At the r2SCAN meta-GGA level, Sc<sub>4</sub>MgCo<sub>3</sub> (space group P4/mmm) shows a log moment slope with log volume of 1.44 and a hydrostatic bulk modulus of 73.9 GPa.

At the r2SCAN meta-GGA level, La<sub>5</sub>Y (space group Cmmm) shows a log moment slope with log volume of 1.89 and a hydrostatic bulk modulus of 24.5 GPa.

At the r2SCAN meta-GGA level, Ca3InO (space group Pm-3m) shows a log moment slope with log volume of 0.14 and a hydrostatic bulk modulus of 54.1 GPa.

At the r2SCAN meta-GGA level, VMoGe4 (space group C2/m) shows a log moment slope with log volume of 7.65 and a hydrostatic bulk modulus of 149 GPa.